Computed values

thallium oxychloride (space group P4_2/nmc) / r2SCAN+rVV10 / density ρ: 6.81 g/cm3 / atomisation energy per atom: 3.03 eV atom⁻¹
RaBaBr4 (space group P21/m) / r2SCAN+rVV10 / density ρ: 5.44 g/cm3 / ΔE vs. competing phases: 1 meV/atom / atomisation energy per atom: 4.17 eV atom⁻¹
ThZnP2 (space group P3m1) / r2SCAN / density ρ: 6.24 g/cm3 / atomisation energy per atom: 4.46 eV atom⁻¹
Dy5Ir6Sb6 (space group Im-3m) / PBE / density ρ: 12.48 g/cm3 / ΔE vs. competing phases: 132 meV/atom / density of states at the Fermi energy: 0.46 per eV per atom
Cs3NiO2(O2)2 (space group P1) / r2SCAN+U / density ρ: 4.00 g/cm3
LiNi2MnO6 (space group C2) / r2SCAN+U / density ρ: 4.48 g/cm3
La2Co3Si3 (space group P4/nmm) / r2SCAN / density ρ: 6.28 g/cm3 / ΔE vs. competing phases: 13 meV/atom / atomisation energy per atom: 5.14 eV atom⁻¹ / density of states at the Fermi energy: 0.67 per eV per atom
Cs2CuO2 (space group Ibam) / r2SCAN / density ρ: 5.21 g/cm3 / ΔE vs. competing phases: 164 meV/atom / atomisation energy per atom: 3.19 eV atom⁻¹